First-principles data

Cl$_{4}$Fr$_{2}$INa$_{3}$ (Cm) was studied in DFT-r2SCAN, where its volume of the unit cell equals 686.4 Å³ and its number of formula units Z equals 2.

Within DFT-PBE, TaNbSb2 (Imm2) is found to have a unit cell volume of 171.3 Å³ and a number of atoms in the cell of 8.

CuCd(AsO4)(OH) (Pnma) was studied in r²SCAN+U, where its volume of the conventional unit cell (36 atoms) equals 394.9 Å³ and its volume per atom equals 10.97 Å³.

Al$_{2}$MgPd$_{4}$Si (P4/mmm) was studied in DFT-r2SCAN, where its cell volume equals 114.3 Å³ and its number of atoms in the cell equals 8.

Within DFT-PBEsol, La$_{3}$S$_{7}$Ta (Cmcm) is found to have a volume of the unit cell (44 atoms) of 1005 Å³.

Within r²SCAN+rVV10, Cl$_{6}$InSc (C2) is found to have a cell volume V (16 atoms) of 417.4 Å³.

AgBa$_{3}$Cu$_{2}$O$_{6}$ (C2/m) was studied in DFT-HSE06, where its unit cell volume equals 375.9 Å³, its number of atoms in the cell equals 24 and its volume per atom equals 15.66 Å³.

Within SCAN+rVV10, AsNiSc$_{2}$ (Amm2) is found to have a unit cell volume (Z = 2) of 139.3 Å³ and a volume per atom of 17.41 Å³.